Q: What does HSE06 give for orthorhombic discandium trisulfide (Fddd) (-1.6% [001] uniaxial strain)?
A: The longest distance from Sc to its first shell of neighbours is 2.609 Å and the mean transverse strain is 0.378 %.